Within r2SCAN+U+rVV10, CoTeO4 in P2/m, #10 (at 600 K) is found to have an intragranular κ_lat along the a axis (grain size 100 nm) of 1.6 W/m·K, an intragranular κ_lat along the b axis (grain size 100 nm) of 10 W/m·K and a lattice contribution to the thermal conductivity along c within one grain of size 100 nm of 4.4 W/m·K.
NiPdSe in Pnma, #62 was studied in r²SCAN, where its unscreened intraband plasma energy equals 3.41 eV, its smallest principal Drude plasma energy ħω_p equals 2.89 eV, its energy of the lowest-lying plasmon equals 17.50 eV, its localized surface plasmon resonance quality factor −ε_1/ε_2 at 633 nm equals 0.34, its solar absorptivity of the opaque material equals 40 % and its visible light transmittance of a 10 nm film equals 31 %.
A missing S atom in K2Au2SnS4 in P-1, #2 (site 2i at 0.21 0.5 0.26, in the growth that favours it most) was studied in r2SCAN+rVV10 with HSE06 band edges (remark: further charges may be stable), where its formation energy with the Fermi level at midgap equals 1.07 eV.
VMoSi4 in P2, #3 was studied in r²SCAN, where its modulus of rigidity (G) equals 166 GPa and its elastic modulus (E) equals 393 GPa.
Cs2CeBr4Cl2 in C2/m, #12 was studied in r2SCAN+rVV10 (remark: without LO-TO splitting), where its highest phonon wavenumber at q = 0 (without LO–TO splitting) equals 271 cm^-1.
ZrIrCu2 in I4/mmm, #139 was studied in r²SCAN, where its DOS(E_F) equals 0.32 per eV per atom.
Within r²SCAN, Gd4Al2O9 in P2_1/c, #14 is found to have a ρ_calc of 6.47 g/cm^3, a formation energy ΔE_cp relative to the most competing phases of 19 meV/atom and a cohesion energy of 6.86 eV/atom.
TaFeB4 in P6/mmm, #191 was studied in r²SCAN, where its formation energy equals -0.36 eV/atom.